{"compound": "VMnB8", "space_group": "P2/m", "method": "PET-OMat-S (machine-learned potential)", "unit cell volume [Å³]": 74.92, "number of atoms in the cell": 10}
{"compound": "chalcopyrite CdGeP2", "space_group": "I-42d", "method": "r²SCAN", "unit cell volume [Å³]": 359.4, "number of formula units Z": 4}
{"compound": "Cd4HgZnS6", "space_group": "P3m1", "method": "Stillinger-Weber (force field)", "unit cell volume (12 atoms) [Å³]": 287.3}
{"compound": "NiRu2Al3", "space_group": "P-3m1", "method": "DFT-LDA", "unit cell volume (6 atoms) [Å³]": 74.19}
{"compound": "tetragonal Ga6LaZn", "space_group": "P4/mmm", "method": "PET-MAD-S 1.6 (machine-learned potential)", "unit cell volume (8 atoms) [Å³]": 154.2}
{"compound": "stannite-type CuGaS4Zn2", "method": "r²SCAN", "unit cell volume [Å³]": 305.1, "number of atoms in the cell": 16, "volume per atom [Å³]": 19.07}
{"compound": "rhombohedral AuPt", "space_group": "R-3m", "method": "MACE-MPA-0 (machine-learned potential)", "unit cell volume (hexagonal axes, 6 atoms) [Å³]": 100.2, "volume per atom [Å³]": 16.69}
{"compound": "L12 HfPt3", "method": "MACE-MPA-0 (machine-learned potential)", "unit cell volume [Å³]": 65.23, "number of formula units Z": 1}